| formula | space group | method | result |
|---|---|---|---|
| cubic Laves phase PrPt₂ | - | DFT (r2SCAN) | cell volume V (Z = 8) 471.8 Å³ |
| tetragonal LaMg₈Cu₄ | I4/mmm | DFT (r2SCAN) | unit cell volume 493.2 Å³; number of atoms in the cell 26 |